Crystal	Space group	Functional	Result
In12Mg17	I-43m, No. 217	r2SCAN	bare conduction-electron plasma energy Ep 3.98 eV; lowest bulk plasmon energy 11.41 eV; negative of the ratio of the real to the imaginary part of the permittivity at 633 nm 1.5; solar absorptance αs (opaque) 16 %; luminous transmittance of a 10 nm thick film 14 %; average interband dielectric loss factor ε″ over the 800–2500 nm band 101
Zn3NaRb4F12	Im-3m, No. 229	r2SCAN	bare conduction-electron plasma energy Ep 1.05 eV; lowest bulk plasmon energy 0.83 eV; width of the transparency window above the plasmon 1.87 eV; solar absorptance αs (opaque) 91 %; luminous transmittance of a 10 nm thick film 98 %; average interband dielectric loss factor ε″ over the 800–2500 nm band 0.40
Sn2IrLa2	C2/m, No. 12	r2SCAN	bare conduction-electron plasma energy Ep 2.37 eV; smallest eigenvalue of the unscreened plasma frequency tensor 1.57 eV; lowest bulk plasmon energy 13.18 eV; solar absorptance αs (opaque) 50 %; luminous transmittance of a 10 nm thick film 29 %; width of the hyperbolic region 0.00 eV
AlMnCrTi	F-43m, No. 216	r2SCAN	bare conduction-electron plasma energy Ep 1.33 eV; lowest bulk plasmon energy 18.43 eV; solar absorptance αs (opaque) 46 %; luminous transmittance of a 10 nm thick film 19 %; average interband dielectric loss factor ε″ over the 800–2500 nm band 27
Ni2ZnAl	Fm-3m	r2SCAN	bare conduction-electron plasma energy Ep 7.19 eV; lowest bulk plasmon energy 16.28 eV; negative of the ratio of the real to the imaginary part of the permittivity at 633 nm 0.56; solar absorptance αs (opaque) 36 %; luminous transmittance of a 10 nm thick film 43 %; average interband dielectric loss factor ε″ over the 800–2500 nm band 6.8
PdRh4La6	I-42m, No. 121	r2SCAN	bare conduction-electron plasma energy Ep 2.92 eV; smallest eigenvalue of the unscreened plasma frequency tensor 2.55 eV; lowest bulk plasmon energy 10.75 eV; solar absorptance αs (opaque) 44 %; luminous transmittance of a 10 nm thick film 23 %; width of the hyperbolic region 0.00 eV
ZrYP	I4/mmm, No. 139	r2SCAN	bare conduction-electron plasma energy Ep 3.72 eV; smallest eigenvalue of the unscreened plasma frequency tensor 2.46 eV; lowest bulk plasmon energy 16.66 eV; solar absorptance αs (opaque) 46 %; luminous transmittance of a 10 nm thick film 32 %; width of the hyperbolic region 0.00 eV
Hf7Sc	Immm, No. 71	r2SCAN	bare conduction-electron plasma energy Ep 2.29 eV; smallest eigenvalue of the unscreened plasma frequency tensor 2.20 eV; lowest bulk plasmon energy 16.06 eV; negative of the ratio of the real to the imaginary part of the permittivity at 633 nm 0.05; solar absorptance αs (opaque) 41 %; luminous transmittance of a 10 nm thick film 21 %
Ru4Ta3Zr	Pmmm, No. 47	r2SCAN	bare conduction-electron plasma energy Ep 4.53 eV; smallest eigenvalue of the unscreened plasma frequency tensor 3.87 eV; lowest bulk plasmon energy 15.68 eV; solar absorptance αs (opaque) 42 %; luminous transmittance of a 10 nm thick film 21 %; width of the hyperbolic region 0.00 eV
AgPd5Ni4	P4/mmm, No. 123	r2SCAN	bare conduction-electron plasma energy Ep 6.07 eV; smallest eigenvalue of the unscreened plasma frequency tensor 5.32 eV; negative of the ratio of the real to the imaginary part of the permittivity at 633 nm 0.77; solar absorptance αs (opaque) 28 %; luminous transmittance of a 10 nm thick film 25 %; width of the hyperbolic region 0.00 eV
SbN2Se2	C2/m	r2SCAN+rVV10	bare conduction-electron plasma energy Ep 2.58 eV; smallest eigenvalue of the unscreened plasma frequency tensor 0.17 eV; lowest bulk plasmon energy 1.02 eV; onset of interband transitions 1.25 eV; width of the transparency window above the plasmon 0.23 eV; solar absorptance αs (opaque) 71 %
InCu2Sr2	Immm, No. 71	r2SCAN	bare conduction-electron plasma energy Ep 3.79 eV; smallest eigenvalue of the unscreened plasma frequency tensor 2.63 eV; lowest bulk plasmon energy 10.58 eV; negative of the ratio of the real to the imaginary part of the permittivity at 633 nm 1.1; solar absorptance αs (opaque) 34 %; luminous transmittance of a 10 nm thick film 44 %
Heusler SnCuNi2	-	r2SCAN	bare conduction-electron plasma energy Ep 6.87 eV; lowest bulk plasmon energy 14.05 eV; negative of the ratio of the real to the imaginary part of the permittivity at 633 nm 0.25; solar absorptance αs (opaque) 39 %; luminous transmittance of a 10 nm thick film 43 %; average interband dielectric loss factor ε″ over the 800–2500 nm band 7.5
Cd3AuLi8	Cm, No. 8	r2SCAN	bare conduction-electron plasma energy Ep 5.76 eV; smallest eigenvalue of the unscreened plasma frequency tensor 5.33 eV; lowest bulk plasmon energy 8.37 eV; negative of the ratio of the real to the imaginary part of the permittivity at 633 nm 3.1; solar absorptance αs (opaque) 20 %; luminous transmittance of a 10 nm thick film 52 %
ZrRhIrGa	I-4m2	r2SCAN	bare conduction-electron plasma energy Ep 5.12 eV; smallest eigenvalue of the unscreened plasma frequency tensor 2.06 eV; lowest bulk plasmon energy 15.46 eV; solar absorptance αs (opaque) 44 %; luminous transmittance of a 10 nm thick film 19 %; width of the hyperbolic region 1.26 eV
ZnRhMg4	I4/mcm, No. 140	r2SCAN	bare conduction-electron plasma energy Ep 6.16 eV; smallest eigenvalue of the unscreened plasma frequency tensor 5.47 eV; lowest bulk plasmon energy 11.12 eV; negative of the ratio of the real to the imaginary part of the permittivity at 633 nm 0.74; solar absorptance αs (opaque) 29 %; luminous transmittance of a 10 nm thick film 30 %